First-principles data

Compound, Symmetry, Functional, Remark, Result
In3AlO6, R-3, TM, -, "unit cell volume (hexagonal axes, 60 atoms) 717.6 Å³"
B2CuZr2, No. 65, r2SCAN, -, unit cell volume 132.0 Å³; number of formula units Z 2
Zn6Te5S, I222, r2SCAN, -, unit cell volume (24 atoms) 588.4 Å³
Al2As3In3N2, No. 160, PBEsol, -, "unit cell volume (hexagonal axes, 30 atoms) 614.2 Å³"
F4La3Te4Y, No. 10, r2SCAN, -, unit cell volume 330.3 Å³; number of atoms in the cell 12
FeSi2 (iron disilicide), No. 191, TM, -, unit cell volume 37.69 Å³; number of formula units Z 1
CsLaCdS3, Cmcm, PET-OMat-S (machine-learned potential), -, unit cell volume 772.1 Å³; number of formula units Z 4
AlInO3, No. 12, PBEsol, -, unit cell volume (20 atoms) 239.0 Å³
orthorhombic nickel germanide, No. 62, r2SCAN, -, unit cell volume (Z = 4) 106.2 Å³
CuSb2U, No. 129, LDA, -, unit cell volume (Z = 2) 167.0 Å³
ordered Sn0.5Ge0.5O2, No. 65, MACE-MPA-0 (machine-learned potential), -, unit cell volume (12 atoms) 133.5 Å³
Br6K2RbU, No. 146, r²SCAN+U, -, unit cell volume (hexagonal axes) 1245 Å³; number of formula units Z 3
Na2CdS2, C2/m, r2SCAN, -, unit cell volume (Z = 2) 230.9 Å³
CoF6Sn, No. 225, PET-OMat-S (machine-learned potential), -, unit cell volume 528.7 Å³; number of atoms in the cell 32; volume per atom 16.52 Å³
I2OPb2, No. 12, r²SCAN+rVV10, -, unit cell volume (20 atoms) 674.2 Å³
As4NiPt, No. 14, r2SCAN, -, unit cell volume 204.4 Å³; number of formula units Z 2; volume per atom 17.03 Å³
CN2NbZr2, No. 6, MACE-MPA-0 (machine-learned potential), -, unit cell volume (6 atoms) 77.21 Å³
Zn4Bi2S, P4/mmm, MACE-MPA-0 (machine-learned potential), -, unit cell volume (7 atoms) 178.3 Å³
fcc platinum, -, GFN1-xTB (tight binding), -, unit cell volume (4 atoms) 69.18 Å³; volume per atom 17.30 Å³
BaGe2NiSn, No. 107, r2SCAN, -, unit cell volume 221.1 Å³; number of atoms in the cell 10
Cs(NH3)2NH2, C2221, r²SCAN+rVV10, -, unit cell volume (Z = 4) 521.8 Å³
K2O26PdS8, No. 2, r2SCAN, -, unit cell volume 543.5 Å³; number of formula units Z 1
As2Au4Mg, No. 136, r2SCAN, doubtful: it relaxed to a cell whose proportions differ from the given one's by over 8%, unit cell volume 294.6 Å³; number of formula units Z 2
PtSiSn, No. 166, r²SCAN+rVV10, -, unit cell volume (hexagonal axes) 352.1 Å³; number of formula units Z 6; volume per atom 19.56 Å³